First-principles data

According to DFT (PBE), cubic Al1 Au2 Ga3 (Pn-3m) has a unit cell volume of 235.0 Å³ and a number of formula units Z of 2.

According to r2SCAN meta-GGA, monoclinic AsO2 (arsenic dioxide) (C2/c) has a conventional cell volume of 250.6 Å³ and a number of atoms in the cell of 24.

At the DFT (PBE) level, hexagonal Al1 Ge2 Li5 (P-6m2) shows a unit cell volume (8 atoms) of 137.6 Å³.

According to r2SCAN meta-GGA, monoclinic Al2 B1 In1 N4 (P2/m) has a volume of the conventional unit cell (Z = 1) of 73.83 Å³ and a volume per atom of 9.229 Å³.

At the HSE06 hybrid DFT level, Hg2GeO4 (Fddd) shows a unit-cell volume (Z = 8) of 882.0 Å³ and a volume per atom of 15.75 Å³.

According to DFT (PBEsol), hexagonal MgS (magnesium sulfide) (P6_3mc) has a unit-cell volume (32 atoms) of 722.2 Å³.

According to r2SCAN meta-GGA, monoclinic Ir1 O6 Sr2 Ta1 (P2_1/c) has a unit-cell volume of 252.4 Å³ and a number of atoms in the cell of 20.

According to DFT (PBEsol), tetragonal Hg1 Na2 Se2 (I4/mmm) has a cell volume (Z = 2) of 290.9 Å³ and a volume per atom of 29.09 Å³.

At the DFT (PBEsol) level, orthorhombic B1 Ni1 W1 (Pnma) shows a unit cell volume of 121.8 Å³, a number of formula units Z of 4 and a volume per atom of 10.15 Å³.

According to r2SCAN meta-GGA, monoclinic F1 Li4 N1 O3 U1 (Cm) has a cell volume (Z = 2) of 208.0 Å³ and a volume per atom of 10.40 Å³.

According to DFT (PBEsol), rhombohedral Hf2 N1 Zn1 (R-3m) has a unit-cell volume (hexagonal axes, Z = 3) of 181.5 Å³.

At the BEEF-vdW level, tetragonal Rh2 Ta1 V5 (P-4m2) shows a unit cell volume of 114.8 Å³ and a number of formula units Z of 1.

According to DFT (PBEsol), monoclinic Ge1 Hf5 N8 (Pm) has a unit cell volume (Z = 1) of 210.2 Å³.

At the HSE06 hybrid DFT level, triclinic K1 Mo2 O4 (P1) shows a volume of the conventional unit cell of 188.3 Å³ and a number of formula units Z of 2.

According to r2SCAN+rVV10, trigonal Se3 Te3 Ti1 Zr2 (P3m1) has a volume of the conventional unit cell (9 atoms) of 244.3 Å³.

According to DFT (PBEsol), tetragonal Mg1 Sc1 Zr2 (P4mm) has a cell volume (Z = 1) of 89.69 Å³.

At the r2SCAN+rVV10 level, trigonal Br1 Hg1 In1 Se1 (P3m1) shows a volume of the unit cell (Z = 1) of 119.9 Å³.

At the r2SCAN meta-GGA level, orthorhombic In2 Pt1 Yb1 (Cmcm) shows a unit-cell volume (Z = 4) of 356.2 Å³.

At the r2SCAN+U level, orthorhombic Cs1 F3 Mn1 O3 P1 (C222_1) shows a unit cell volume of 1143 Å³, a number of formula units Z of 8 and a volume per atom of 15.87 Å³.

At the SevenNet-0 (machine-learned potential) level, trigonal Hf1 In2 Nb1 Si2 (P-3m1) shows a cell volume (6 atoms) of 114.0 Å³.

According to SevenNet-l3i5+D3(BJ) (machine-learned potential), orthorhombic Be1 I4 Zn1 (I222) has a unit cell volume (12 atoms) of 407.3 Å³ and a volume per atom of 33.94 Å³.

At the r2SCAN+rVV10 level, monoclinic F1 Ge2 S4 (C2) shows a volume of the conventional unit cell of 639.5 Å³ and a number of formula units Z of 4.

According to SevenNet-l3i5 (machine-learned potential), CsCl-type LiAu (Pm-3m) has a unit-cell volume of 30.89 Å³ and a number of formula units Z of 1.

According to SOGGA, monoclinic N6 Zn1 (C2) has a unit-cell volume (28 atoms) of 391.1 Å³.